Computed values

zinc-blende Ge0.5Si0.5; r2SCAN meta-GGA; mean linear thermal expansion at 300 K 4.5 ppm/K; mean linear thermal expansion from 300 to 1000 K 5.4 ppm/K; fully quasi harmonic thermal expansion at 300 K 4.6 ppm/K; mean Gruneisen parameter at 300 K 0.68; thermal pressure at 300 K 1.1 MPa/K; zero point swelling 0.45 % of volume
fcc Pt; r2SCAN meta-GGA; mean linear thermal expansion at 300 K 9.8 ppm/K; mean linear thermal expansion from 300 to 1000 K 10.2 ppm/K; fully quasi harmonic thermal expansion at 300 K 10.6 ppm/K; electrons part of thermal expansion 0.2 ppm/K; mean Gruneisen parameter at 300 K 2.85; thermal pressure at 300 K 7.8 MPa/K [observed: linear thermal expansion coefficient = 8.9 10⁻⁶/K (99.9% pure), Grüneisen parameter = 2.63]
α-SrSiO3 (C2/c); r2SCAN meta-GGA; mean linear thermal expansion at 300 K 10.5 ppm/K; mean linear thermal expansion from 300 to 1000 K 11.7 ppm/K; fully quasi harmonic thermal expansion at 300 K 11.1 ppm/K; mean Gruneisen parameter at 300 K 1.23; thermal pressure at 300 K 2.4 MPa/K; zero point swelling 0.72 % of volume